crystal	space group	method	remark	result
GeV2S7	P1	r2SCAN+rVV10	the magnetic order is undecided	maximum local magnetic moment 0.94 μ_B; J$_s$ 0.10 T; unsigned degree of spin polarisation at E$_F$ 10 %; E(lowest non-FM order) − E(FM) 0.0 meV per magnetic atom
monoclinic Rb$_2$CuPd$_2$S$_4$	C2/m	r2SCAN+rVV10	-	maximum local magnetic moment 0.36 μ_B; J$_s$ 0.00 T; E(lowest non-FM order) − E(FM) -11 meV per magnetic atom
trigonal gadolinium oxyselenide	P$\bar{3}$m1	r²SCAN	-	maximum local magnetic moment 6.86 μ_B; J$_s$ 0.00 T; E(lowest non-FM order) − E(FM) -6 meV per magnetic atom
monoclinic Fe$_3$RhO$_6$	Cm	r2SCAN+U	-	maximum local magnetic moment 3.92 μ_B; J$_s$ 0.00 T; E(lowest non-FM order) − E(FM) -198 meV per magnetic atom